Cu2SnTe3 in Imm2; SevenNet-0 (machine-learned potential); unit cell volume (Z = 2) 352.6 Å³